First-principles data

According to r2SCAN, the (110) surface plane of chalcopyrite cadmium silicon arsenide (As-terminated, with CdSi beneath) has a surface energy σ of 0.63 J m-2.
At the r2SCAN level, Ba₃Rh₂O₉ (R-3c, #167) (calculated at 600 K) shows a frequency at which the normalised accumulated lattice thermal conductivity reaches 50% of 46 cm⁻¹ and a frequency at which the normalised accumulated lattice thermal conductivity reaches 90% of 172 cm⁻¹.
At the r2SCAN level, RaGa₂O₄ (P6₃, #173) shows a shear modulus μ of 35 GPa and an elastic modulus of 92 GPa.
At the r2SCAN level, RhPt₂Cu (Cmmm, #65) shows a density of states at the Fermi energy including spin-orbit interaction of 0.82 per eV per atom and a cohesive energy including spin-orbit coupling of 4.98 eV/atom.
According to Boltzmann equation in the hybrid HSE06, BaBe2Si2O7 (Pmn21) has a relative weight of the Wigner coherence term in κ_lat at 300 K (BTE with the HSE06 hybrid functional) of 7.58 %, a ratio of maximum to minimum directional lattice thermal conductivity at 300 K from the Boltzmann transport equation with HSE06 of 1.29, a lattice contribution to the thermal conductivity at 300 K, minimized over direction (Boltzmann equation, HSE06 hybrid functional) of 4.06 W m⁻¹ K⁻¹, a mode-averaged phonon linewidth normalized by frequency at 300 K with the HSE06 hybrid functional of 1.3 % and a mean phonon thermal conductivity at 300 K from Boltzmann transport with the HSE06 hybrid functional of 4.81 W m⁻¹ K⁻¹.
At the r²SCAN+D3(BJ)-ATM level, Ba₂Au₂Zn (Immm, #71) shows a DOS near E_F (about ±0.2 eV) of 0.457 states/eV per atom.
At the r2SCAN level, KSbF₅ (Cm, #8) shows a number of 3p electrons per potassium atom in filled states of 6.0, a normalized first moment of the occupied K 3p projected density of states about the VBM of -10.89 eV, a number of 5s electrons per antimony atom in filled states of 1.1, a normalized first moment of the occupied Sb 5s projected density of states about the VBM of -6.22 eV, a number of 5p electrons per antimony atom in filled states of 1.0 and a normalized first moment of the occupied Sb 5p projected density of states about the VBM of -4.39 eV.
According to r2SCAN, Co2Cu3 (R-3m) has a K_0 of 182 GPa.
According to r2SCAN, YNbGe (I4/mmm, #139) has a worst-axis resistivity scaling figure of merit ρ_0 × λ of 50.4 ×10⁻¹⁶ Ω m².
At the r2SCAN level, Mg₈Ag₂Au (C2/m, #12) shows a Bader partial charge averaged over Mg sites of 1.40 e, a Bader partial charge averaged over Ag sites of -3.62 e and a Bader partial charge averaged over Au sites of -3.99 e.
At the HSE06 level, stibnite antimony trisulfide (Pnma, #62) (remark: the highest polar mode's) shows a frequency of the q = 0 transverse optical mode of 360 cm⁻¹.
At the HSE06 level, ScNbO4 (C2/m) (+2.4% biaxial strain in the (001) plane) shows a lowest zone-center optical phonon frequency (negative if imaginary) of -60.70 cm⁻¹.
At the r2SCAN level, MgPd₁₄Au (Amm2, #38) shows a Bader partial charge averaged over Mg sites of 1.63 e, a Bader partial charge averaged over Pd sites of -0.09 e and a Bader partial charge averaged over Au sites of -0.41 e.
At the PBEsol level, In3AlNSb3 (Amm2) (+3% shear strain between [010] and [001]) shows a lowest zone-center optical phonon frequency (negative if imaginary) of 32.97 cm⁻¹.
At the r²SCAN+U+rVV10 shifted to the HSE06 gap level, Fe₂I₅Br (P1, #1) shows a theoretical onset energy in excess of the band gap E_g of 0.21 eV, a direct absorption edge (α = 10 μm⁻¹) of 2.24 eV, a 589 nm absorption coefficient due to k-conserving transitions of 0.93 per μm and an ideal solar cell efficiency for a 0.5 μm thick absorber with direct absorption only of 18.4 %.
At the r2SCAN level, the (10-10) surface of Nb7Ru6B8 (P6/m) (ending in Ru over NbRu) shows a surface energy σ of 3.15 J m-2.